First-principles data

With DFT-r2SCAN, we obtain for hexagonal Hf₄AuSiC₂ (space group P-6m2) a 450 nm reflectance of 46 %, a 550 nm reflectance of 48 %, a 633 nm reflectance of 45 % and a 650 nm reflectance of 46 %.
With DFT-r2SCAN, we obtain for monoclinic IrTe₂ (space group C2/m) a 450 nm reflectance of 52 %, a 550 nm reflectance of 50 %, a 633 nm reflectance of 46 % and a 650 nm reflectance of 46 %.
Calculations on monoclinic V₃W₂ (space group C2/m) with DFT-r2SCAN yield a 450 nm reflectance of 54 %, a 550 nm reflectance of 56 %, a 633 nm reflectance of 57 % and a 650 nm reflectance of 58 %.
With DFT-r2SCAN, we obtain for TiNiSb (space group F-43m) a 450 nm reflectance of 49 %, a 550 nm reflectance of 47 %, a 633 nm reflectance of 43 % and a 650 nm reflectance of 42 %.